First-principles data

formula, space group, functional, mean interband ε2 from 800 to 2500 nm
SnAuBa2, "P2_1/m, no. 11", DFT (r2SCAN), 16
Ag3Cu2Sr, "P6/mmm, no. 191", DFT (r2SCAN), 20
AlTi3N, "Cmcm, no. 63", DFT (r2SCAN), 25
Au5Cu6Si, "Immm, no. 71", DFT (r2SCAN), 48
SrInGe, Pnma, DFT (r2SCAN), 21
InIr3B2, "Pmma, no. 51", DFT (r2SCAN), 27
CuYSi3, "P2/m, no. 10", DFT (r2SCAN), 37
Al8ZrY3, "R3m, no. 160", DFT (r2SCAN), 32